DFT results

formula; space group; theory; self-trapped hole (STH) level above Ev [eV]; EST (hole) [eV]; O-centered hole polaron level depth [eV]
Ce2Y2O7; #227; r²SCAN; 1.50; 0.46; 1.50